r²SCAN+rVV10 gives Si$_{0.75}$Ba$_{0.15}$Al$_{0.1}$O$_{1.4}$N$_{0.267}$ glass (remark: a learned potential made the glass; the cells have voids; this method failed its lab check; its conductivities tend to be low) a κ$_{AF}$(300 K) of 0.811 W m-1 K-1 and a thermal diffusivity at 300 K of 0.453 mm²/s.
r²SCAN+rVV10 gives Ga$_{22}$Te$_{53}$S$_{25}$ glass (remark: a learned potential made the glass; the alloy has partly unmixed; this method failed its lab check; its conductivities tend to be low) a κ$_{AF}$(300 K) of 0.138 W m-1 K-1 and a thermal diffusivity at 300 K of 0.109 mm²/s.
r²SCAN+rVV10 gives (TiO$_2$)$_{0.925}$(La$_2$O$_3$)$_{0.075}$ glass (remark: a learned potential made the glass; this method failed its lab check; its conductivities tend to be low) a κ$_{AF}$(300 K) of 1.08 W m-1 K-1 and a thermal diffusivity at 300 K of 0.417 mm²/s.
r²SCAN+rVV10 predicts that Si$_{0.58}$Al$_{0.42}$O$_{0.768}$N$_{0.681}$ glass (remark: a learned potential made the glass; this method failed its lab check; its conductivities tend to be low) has a κ$_{AF}$(300 K) of 1.32 W m-1 K-1 and a thermal diffusivity at 300 K of 0.611 mm²/s.
r²SCAN+rVV10 gives (In$_2$O$_3$)$_{0.652}$(SnO$_2$)$_{0.261}$(Ga$_2$O$_3$)$_{0.087}$ glass (remark: a learned potential made the glass; this method failed its lab check; its conductivities tend to be low) a κ$_{AF}$(300 K) of 0.810 W m-1 K-1 and a thermal diffusivity at 300 K of 0.323 mm²/s.
r²SCAN+rVV10 predicts that (SnO$_2$)$_{0.507}$(Ga$_2$O$_3$)$_{0.246}$(In$_2$O$_3$)$_{0.246}$ glass (remark: a learned potential made the glass; this method failed its lab check; its conductivities tend to be low) has a κ$_{AF}$(300 K) of 0.798 W m-1 K-1 and a thermal diffusivity at 300 K of 0.318 mm²/s.
r²SCAN+rVV10 gives Sb$_{36}$Te$_{34}$Se$_{30}$ glass (remark: a learned potential made the glass; this method failed its lab check; its conductivities tend to be low) a κ$_{AF}$(300 K) of 0.167 W m-1 K-1 and a thermal diffusivity at 300 K of 0.137 mm²/s.
r²SCAN+rVV10 gives Al$_{0.67}$La$_{0.33}$O$_{0.782}$N$_{0.479}$ glass (remark: a learned potential made the glass; this method failed its lab check; its conductivities tend to be low) a κ$_{AF}$(300 K) of 0.849 W m-1 K-1 and a thermal diffusivity at 300 K of 0.393 mm²/s.
r²SCAN+rVV10 predicts that (ZrO$_2$)$_{0.84}$(TiO$_2$)$_{0.16}$ glass (remark: a learned potential made the glass; this method failed its lab check; its conductivities tend to be low) has a κ$_{AF}$(300 K) of 1.07 W m-1 K-1 and a thermal diffusivity at 300 K of 0.419 mm²/s.
r²SCAN+rVV10 predicts that Ge$_{27}$As$_{31}$Te$_{42}$ glass (remark: a learned potential made the glass; this method failed its lab check; its conductivities tend to be low) has a κ$_{AF}$(300 K) of 0.142 W m-1 K-1 and a thermal diffusivity at 300 K of 0.109 mm²/s.
r²SCAN+rVV10 predicts that (HfO$_2$)$_{0.761}$(Ta$_2$O$_5$)$_{0.087}$(SiO$_2$)$_{0.152}$ glass (remark: a learned potential made the glass; this method failed its lab check; its conductivities tend to be low) has a κ$_{AF}$(300 K) of 0.754 W m-1 K-1 and a thermal diffusivity at 300 K of 0.312 mm²/s.
r²SCAN+rVV10 predicts that amorphous C at 2.484 g/cm³ (remark: a learned potential made the glass; this method failed its lab check; its conductivities tend to be low) has a κ$_{AF}$(300 K) of 2.03 W m-1 K-1 and a thermal diffusivity at 300 K of 1.11 mm²/s.
r²SCAN+rVV10 predicts that (SiO$_2$)$_{0.64}$(ZnO)$_{0.23}$(ZrO$_2$)$_{0.13}$ glass (remark: a learned potential made the glass; this method failed its lab check; its conductivities tend to be low) has a κ$_{AF}$(300 K) of 0.729 W m-1 K-1 and a thermal diffusivity at 300 K of 0.374 mm²/s.
r²SCAN+rVV10 predicts that (In$_2$O$_3$)$_{0.69}$(Ga$_2$O$_3$)$_{0.21}$(Al$_2$O$_3$)$_{0.1}$ glass (remark: a learned potential made the glass; this method failed its lab check; its conductivities tend to be low) has a κ$_{AF}$(300 K) of 0.760 W m-1 K-1 and a thermal diffusivity at 300 K of 0.308 mm²/s.
r²SCAN+rVV10 gives Si$_{54}$N$_{46}$ glass (at.%, density 2.952 g/cm³) (remark: a learned potential made the glass; this method failed its lab check; its conductivities tend to be low) a κ$_{AF}$(300 K) of 1.19 W m-1 K-1 and a thermal diffusivity at 300 K of 0.582 mm²/s.
r²SCAN+rVV10 predicts that amorphous Ge5Te75Se20 (remark: a learned potential made the glass; this method failed its lab check; its conductivities tend to be low) has a κ$_{AF}$(300 K) of 0.137 W m-1 K-1 and a thermal diffusivity at 300 K of 0.119 mm²/s.
r²SCAN+rVV10 predicts that (ZnO)$_{0.784}$(SnO$_2$)$_{0.186}$(Ga$_2$O$_3$)$_{0.031}$ glass (remark: a learned potential made the glass; this method failed its lab check; its conductivities tend to be low) has a κ$_{AF}$(300 K) of 0.782 W m-1 K-1 and a thermal diffusivity at 300 K of 0.290 mm²/s.
r²SCAN+rVV10 gives Ge$_{16}$Si$_{13}$As$_{29}$Te$_{42}$ glass (remark: a learned potential made the glass; this method failed its lab check; its conductivities tend to be low) a κ$_{AF}$(300 K) of 0.130 W m-1 K-1 and a thermal diffusivity at 300 K of 0.104 mm²/s.
r²SCAN+rVV10 predicts that amorphous Ti50Al20Te30 oxide (remark: a learned potential made the glass; this method failed its lab check; its conductivities tend to be low) has a κ$_{AF}$(300 K) of 0.845 W m-1 K-1 and a thermal diffusivity at 300 K of 0.365 mm²/s.
r²SCAN+rVV10 predicts that Ge$_{26}$Sb$_{17}$Se$_{57}$ glass (remark: a learned potential made the glass; this method failed its lab check; its conductivities tend to be low) has a κ$_{AF}$(300 K) of 0.160 W m-1 K-1 and a thermal diffusivity at 300 K of 0.118 mm²/s.
r²SCAN+rVV10 gives amorphous Ge24Se62Te14 (remark: a learned potential made the glass; this method failed its lab check; its conductivities tend to be low) a κ$_{AF}$(300 K) of 0.128 W m-1 K-1 and a thermal diffusivity at 300 K of 0.104 mm²/s.
r²SCAN+rVV10 gives amorphous Al51Si29Ca20 oxide (remark: a learned potential made the glass; this method failed its lab check; its conductivities tend to be low) a κ$_{AF}$(300 K) of 1.01 W m-1 K-1 and a thermal diffusivity at 300 K of 0.475 mm²/s.
r²SCAN+rVV10 predicts that P$_{10}$Te$_{90}$ glass (at.%) (remark: a learned potential made the glass; this method failed its lab check; its conductivities tend to be low) has a κ$_{AF}$(300 K) of 0.150 W m-1 K-1 and a thermal diffusivity at 300 K of 0.131 mm²/s.
r²SCAN+rVV10 predicts that (BaO)$_{0.33}$(SiO$_2$)$_{0.33}$(ZrO$_2$)$_{0.242}$(La$_2$O$_3$)$_{0.099}$ glass (remark: a learned potential made the glass; this method failed its lab check; its conductivities tend to be low) has a κ$_{AF}$(300 K) of 0.538 W m-1 K-1 and a thermal diffusivity at 300 K of 0.276 mm²/s.